DFT results

Crystal, Space group, Method, Magnetization M [μB per atom]
ZnCuIrEu, R3m, HSE, 1.77